First-principles data

crystal  symmetry  theory  result
Al₄Co₃ (0001) surface  R3̄m, rhombohedral  RPBE  C adsorption energy (RPBE) 2.548 eV; E_ads of CH₃ (RPBE) 0.57 eV; RPBE adsorption energy difference ΔE_C − ΔE_CH₃ 1.97 eV
ErLiTe₂ (110) surface  P4̄2₁m, tetragonal  RPBE  C adsorption energy (RPBE) 4.96 eV